| Formula | Space group | Functional | Result |
|---|---|---|---|
| Mg3V5B12 (magnesium vanadium boride) | P-6m2 | r²SCAN | cell volume per atom 9.3 A^3/atom |
| AlNaSiS4 | I-4 | r²SCAN | bulk modulus K 30 GPa |